* La₄AsTe₃ (space group Cmmm, no. 65): PBEsol lowest ω_opt(Γ) (< 0 if imaginary) 54.94 1/cm, average linear thermal expansion coefficient at 300 K 10.87 ppm/°C, mean Gruneisen parameter ⟨γ⟩ (300 K) 1.599, heat capacity at 300 K under constant pressure 200.48 J/(mol K), absolute entropy at 298.15 K 343.28 J/(mol K)
* GaAlO₃ (space group R3c, no. 161): PBEsol lowest ω_opt(Γ) (< 0 if imaginary) 189.1 1/cm, average linear thermal expansion coefficient at 300 K 6.144 ppm/°C, mean Gruneisen parameter ⟨γ⟩ (300 K) 1.324, heat capacity at 300 K under constant pressure 88.10 J/(mol K), absolute entropy at 298.15 K 68.00 J/(mol K)
* Ti₂MoRu (space group Fm3̄m, no. 225): r²SCAN lowest ω_opt(Γ) (< 0 if imaginary) 172.3 1/cm, average linear thermal expansion coefficient at 300 K 7.307 ppm/°C, mean Gruneisen parameter ⟨γ⟩ (300 K) 1.715, heat capacity at 300 K under constant pressure 96.00 J/(mol K), absolute entropy at 298.15 K 116.96 J/(mol K)
* MgGeP₂ (space group I4̄2d, no. 122): PET-OMAD-S (machine-learned potential) lowest ω_opt(Γ) (< 0 if imaginary) 96.75 1/cm, average linear thermal expansion coefficient at 300 K 3.950 ppm/°C, mean Gruneisen parameter ⟨γ⟩ (300 K) 0.478, heat capacity at 300 K under constant pressure 87.52 J/(mol K), absolute entropy at 298.15 K 105.96 J/(mol K)
* La₂CaSnO₆ (space group R3̄, no. 148): r²SCAN lowest ω_opt(Γ) (< 0 if imaginary) 92.57 1/cm, average linear thermal expansion coefficient at 300 K 0.798 ppm/°C, mean Gruneisen parameter ⟨γ⟩ (300 K) 0.111, heat capacity at 300 K under constant pressure 204.3 J/(mol K), absolute entropy at 298.15 K 238.2 J/(mol K)
* Mg₂Sc₆N (space group Fm3̄m, no. 225): PET-OMAD-S (machine-learned potential) lowest ω_opt(Γ) (< 0 if imaginary) 83.30 1/cm, average linear thermal expansion coefficient at 300 K 9.899 ppm/°C, mean Gruneisen parameter ⟨γ⟩ (300 K) 0.974, heat capacity at 300 K under constant pressure 205.38 J/(mol K), absolute entropy at 298.15 K 248.40 J/(mol K)
* TiSi3O8 (space group Cmmm): r²SCAN lowest ω_opt(Γ) (< 0 if imaginary) 170.0 1/cm, average linear thermal expansion coefficient at 300 K 4.375 ppm/°C, mean Gruneisen parameter ⟨γ⟩ (300 K) 1.246, heat capacity at 300 K under constant pressure 182.5 J/(mol K), absolute entropy at 298.15 K 118.36 J/(mol K)
* V₃Cu (space group Cmmm, no. 65): r²SCAN lowest ω_opt(Γ) (< 0 if imaginary) 94.74 1/cm, average linear thermal expansion coefficient at 300 K 8.903 ppm/°C, mean Gruneisen parameter ⟨γ⟩ (300 K) 1.618, heat capacity at 300 K under constant pressure 95.08 J/(mol K), absolute entropy at 298.15 K 111.96 J/(mol K)
* Ba₂TiTaO₆ (space group P4/mmm, no. 123): PET-OMAD-S (machine-learned potential) lowest ω_opt(Γ) (< 0 if imaginary) 100.5 1/cm, average linear thermal expansion coefficient at 300 K 7.531 ppm/°C, mean Gruneisen parameter ⟨γ⟩ (300 K) 1.509, heat capacity at 300 K under constant pressure 206.9 J/(mol K), absolute entropy at 298.15 K 223.4 J/(mol K)
* Sc₅InN₆ (space group Pmmm, no. 47): PBEsol lowest ω_opt(Γ) (< 0 if imaginary) 112.9 1/cm, average linear thermal expansion coefficient at 300 K 8.300 ppm/°C, mean Gruneisen parameter ⟨γ⟩ (300 K) 1.834, heat capacity at 300 K under constant pressure 235.6 J/(mol K), absolute entropy at 298.15 K 206.2 J/(mol K)
* MgHgSi2P4 (space group I-4): r²SCAN lowest ω_opt(Γ) (< 0 if imaginary) 70.65 1/cm, average linear thermal expansion coefficient at 300 K 4.799 ppm/°C, mean Gruneisen parameter ⟨γ⟩ (300 K) 0.716, heat capacity at 300 K under constant pressure 168.48 J/(mol K), absolute entropy at 298.15 K 200.16 J/(mol K)
* Sc₂Se₃ (space group Immm, no. 71): r²SCAN lowest ω_opt(Γ) (< 0 if imaginary) 77.32 1/cm, average linear thermal expansion coefficient at 300 K 11.44 ppm/°C, mean Gruneisen parameter ⟨γ⟩ (300 K) 1.063, heat capacity at 300 K under constant pressure 119.05 J/(mol K), absolute entropy at 298.15 K 172.15 J/(mol K)
* La₆Ga₂NO (space group Fm3̄m, no. 225): PBEsol lowest ω_opt(Γ) (< 0 if imaginary) 25.56 1/cm, average linear thermal expansion coefficient at 300 K 8.802 ppm/°C, mean Gruneisen parameter ⟨γ⟩ (300 K) 1.211, heat capacity at 300 K under constant pressure 241.0 J/(mol K), absolute entropy at 298.15 K 407.6 J/(mol K)
* CaPtP (space group P6₃/mmc, no. 194): PET-OMAD-S (machine-learned potential) lowest ω_opt(Γ) (< 0 if imaginary) 57.89 1/cm, average linear thermal expansion coefficient at 300 K 11.62 ppm/°C, mean Gruneisen parameter ⟨γ⟩ (300 K) 1.486, heat capacity at 300 K under constant pressure 70.05 J/(mol K), absolute entropy at 298.15 K 98.31 J/(mol K)
* B11 TiAu (space group P4/nmm, no. 129): PET-OMAD-S (machine-learned potential) lowest ω_opt(Γ) (< 0 if imaginary) 106.3 1/cm, average linear thermal expansion coefficient at 300 K 10.22 ppm/°C, mean Gruneisen parameter ⟨γ⟩ (300 K) 1.930, heat capacity at 300 K under constant pressure 47.76 J/(mol K), absolute entropy at 298.15 K 69.46 J/(mol K)
* TiAl₅ (space group C2/m, no. 12): r²SCAN lowest ω_opt(Γ) (< 0 if imaginary) 171.2 1/cm, average linear thermal expansion coefficient at 300 K 13.05 ppm/°C, mean Gruneisen parameter ⟨γ⟩ (300 K) 1.698, heat capacity at 300 K under constant pressure 139.44 J/(mol K), absolute entropy at 298.15 K 152.22 J/(mol K)
* MgZrGa₂ (space group P4/mmm, no. 123): PBEsol lowest ω_opt(Γ) (< 0 if imaginary) 130.7 1/cm, average linear thermal expansion coefficient at 300 K 12.82 ppm/°C, basal-plane linear expansion coefficient α⊥ at 300 K 15.59 ppm/°C, c-axis coefficient of thermal expansion (CTE) at 300 K 7.263 ppm/°C, mean Gruneisen parameter ⟨γ⟩ (300 K) 1.605, heat capacity at 300 K under constant pressure 95.96 J/(mol K)
* Ni2GaAl (space group P4/mmm): PBEsol lowest ω_opt(Γ) (< 0 if imaginary) 156.7 1/cm, average linear thermal expansion coefficient at 300 K 13.54 ppm/°C, mean Gruneisen parameter ⟨γ⟩ (300 K) 2.177, heat capacity at 300 K under constant pressure 95.36 J/(mol K), absolute entropy at 298.15 K 119.28 J/(mol K)
* RhAl₃ (space group Pm3̄n, no. 223): r²SCAN lowest ω_opt(Γ) (< 0 if imaginary) 134.3 1/cm, average linear thermal expansion coefficient at 300 K 12.35 ppm/°C, mean Gruneisen parameter ⟨γ⟩ (300 K) 2.200, heat capacity at 300 K under constant pressure 90.76 J/(mol K), absolute entropy at 298.15 K 106.04 J/(mol K)
* CoSi (space group C2/m, no. 12): r²SCAN lowest ω_opt(Γ) (< 0 if imaginary) 207.3 1/cm, average linear thermal expansion coefficient at 300 K 8.691 ppm/°C, mean Gruneisen parameter ⟨γ⟩ (300 K) 1.804, heat capacity at 300 K under constant pressure 43.46 J/(mol K), absolute entropy at 298.15 K 41.42 J/(mol K); vs measured: CoSi (P213): linear thermal expansion coefficient 10.6 10⁻⁶/K (300 to 1073 K), heat capacity 10.6 cal/(mol K) (293 K), standard entropy 42.7 J/(mol K) (298 K)
* tetragonal ZrOS (space group P4/nmm): r²SCAN lowest ω_opt(Γ) (< 0 if imaginary) 167.3 1/cm, average linear thermal expansion coefficient at 300 K 7.984 ppm/°C, basal-plane linear expansion coefficient α⊥ at 300 K 8.276 ppm/°C, c-axis coefficient of thermal expansion (CTE) at 300 K 7.401 ppm/°C, mean Gruneisen parameter ⟨γ⟩ (300 K) 1.758, heat capacity at 300 K under constant pressure 61.71 J/(mol K)
* Ca₃GaO (space group Pm3̄m, no. 221): PET-OMAD-S (machine-learned potential) lowest ω_opt(Γ) (< 0 if imaginary) 120.1 1/cm, average linear thermal expansion coefficient at 300 K 17.44 ppm/°C, mean Gruneisen parameter ⟨γ⟩ (300 K) 1.540, heat capacity at 300 K under constant pressure 118.25 J/(mol K), absolute entropy at 298.15 K 159.20 J/(mol K)
* Ga₂NAs (space group R3m, no. 160): PBEsol lowest ω_opt(Γ) (< 0 if imaginary) 77.59 1/cm, average linear thermal expansion coefficient at 300 K 7.684 ppm/°C, basal-plane linear expansion coefficient α⊥ at 300 K 7.732 ppm/°C, c-axis coefficient of thermal expansion (CTE) at 300 K 7.589 ppm/°C, mean Gruneisen parameter ⟨γ⟩ (300 K) 1.010, heat capacity at 300 K under constant pressure 88.12 J/(mol K)
* MgB₂C₂ (space group Pnnm, no. 58): PBEsol lowest ω_opt(Γ) (< 0 if imaginary) 146.1 1/cm, average linear thermal expansion coefficient at 300 K 7.289 ppm/°C, mean Gruneisen parameter ⟨γ⟩ (300 K) 1.117, heat capacity at 300 K under constant pressure 63.85 J/(mol K), absolute entropy at 298.15 K 45.370 J/(mol K)